{"formula": "monoclinic At₂Br", "sg": "C2, #5", "case": "isolated sheet, 1 monolayer", "xc": "LDA", "cleavage energy Ecl [J/m2]": 0.17}
{"formula": "monoclinic NpSeO₅", "sg": "P2₁/m, #11", "case": "isolated sheet, 1 monolayer", "xc": "rVV10", "remark": "doubtful", "cleavage energy Ecl [J/m2]": 0.44}
{"formula": "ZrSe2", "sg": "R-3m", "case": "sheet, 3 layers", "xc": "r2SCAN+D3(BJ)-ATM", "cleavage energy Ecl [J/m2]": 0.27}
{"formula": "trigonal CrSeBr", "sg": "P3m1, #156", "case": "isolated sheet, 1 monolayer", "xc": "LDA", "cleavage energy Ecl [J/m2]": 0.17}
{"formula": "Sn4GeSe10", "sg": "C2/m", "case": "sheet, 2 layers", "xc": "r2SCAN+D3(BJ)-ATM", "cleavage energy Ecl [J/m2]": 0.25}
{"formula": "VCl3", "sg": "P-31m", "case": "sheet, 2 layers", "xc": "rVV10", "cleavage energy Ecl [J/m2]": 0.29}
{"formula": "triclinic tin gold fluoride (SnAu₂F₈)", "sg": "P1̄, #2", "case": "isolated sheet, 1 monolayer", "xc": "r2SCAN+D3(BJ)-ATM", "cleavage energy Ecl [J/m2]": 0.28}
{"formula": "monoclinic hafnium tantalum selenide (Hf₃Ta₂Se₁₀)", "sg": "C2/m, #12", "case": "isolated sheet, 1 monolayer", "xc": "r2SCAN+D3(BJ)", "cleavage energy Ecl [J/m2]": 0.39}
{"formula": "monoclinic RhSbS₃", "sg": "P2₁/m, #11", "case": "isolated sheet, N = 3 layers", "xc": "LDA", "cleavage energy Ecl [J/m2]": 0.18}
{"formula": "triclinic titanium palladium sulfide (Ti₂PdS₆)", "sg": "P1̄, #2", "case": "isolated sheet, N = 3 layers", "xc": "r2SCAN+D3(BJ)", "cleavage energy Ecl [J/m2]": 0.46}
{"formula": "trigonal ZrP₂O₆F₂", "sg": "P3̄m1, #164", "case": "isolated sheet, 1 monolayer", "xc": "r2SCAN+D3(BJ)", "cleavage energy Ecl [J/m2]": 0.26}
{"formula": "monoclinic TlHCl₂", "sg": "P2₁/m, #11", "case": "isolated sheet, N = 2 layers", "xc": "SCAN+rVV10", "cleavage energy Ecl [J/m2]": 0.12}
{"formula": "monoclinic indium sulfide (In₂S₃)", "sg": "Cm, #8", "case": "isolated sheet, 1 monolayer", "xc": "rVV10", "cleavage energy Ecl [J/m2]": 0.36}
{"formula": "monoclinic TiGeTe₆", "sg": "C2/m, #12", "case": "isolated sheet, 1 monolayer", "xc": "rVV10", "cleavage energy Ecl [J/m2]": 0.40}
{"formula": "monoclinic strontium calcium iodide (Sr₂CaI₆)", "sg": "C2/m, #12", "case": "isolated sheet, N = 2 layers", "xc": "vdW-DF2", "cleavage energy Ecl [J/m2]": 0.20}
{"formula": "GeSbTe", "sg": "Pnna", "case": "sheet, 2 layers", "xc": "r2SCAN+D3(BJ)", "cleavage energy Ecl [J/m2]": 0.33}
{"formula": "monoclinic SbSeCl", "sg": "C2/m, #12", "case": "isolated sheet, N = 4 layers", "xc": "r2SCAN+D3(BJ)", "cleavage energy Ecl [J/m2]": 0.28}
{"formula": "α-MgCl₂", "sg": "R3̄m, #166", "case": "isolated sheet, 1 monolayer", "xc": "PET-OMat-S+D3(BJ) (machine-learned potential)", "cleavage energy Ecl [J/m2]": 0.20}
{"formula": "TiPtSe4", "sg": "C2/m", "case": "sheet, 3 layers", "xc": "r2SCAN+D3(BJ)", "cleavage energy Ecl [J/m2]": 0.45}
{"formula": "rhombohedral CdAt₂", "sg": "R3̄m, #166", "case": "isolated sheet, N = 4 layers", "xc": "r2SCAN+D3(BJ)", "cleavage energy Ecl [J/m2]": 0.22}
{"formula": "monoclinic AsP", "sg": "C2/m, #12", "case": "isolated sheet, N = 3 layers", "xc": "rVV10", "cleavage energy Ecl [J/m2]": 0.45}
{"formula": "rhombohedral silver technetium bromide (Ag₂TcBr₆)", "sg": "R3̄, #148", "case": "isolated sheet, 1 monolayer", "xc": "optB88-vdW", "cleavage energy Ecl [J/m2]": 0.40}
{"formula": "monoclinic ZrTeS₄", "sg": "C2/m, #12", "case": "isolated sheet, 1 monolayer", "xc": "rVV10", "cleavage energy Ecl [J/m2]": 0.35}
{"formula": "hexagonal tin zinc telluride (SnZnTe₂)", "sg": "P6₃mc, #186", "case": "isolated sheet, N = 2 layers", "xc": "r2SCAN+D3(BJ)", "cleavage energy Ecl [J/m2]": 0.35}